Cs2SiH6 (Fm-3m)
functional: r2SCAN
energy required to liberate one H2 molecule: 0.68 eV per molecule
first-stage gravimetric H2 release capacity: 1.68 %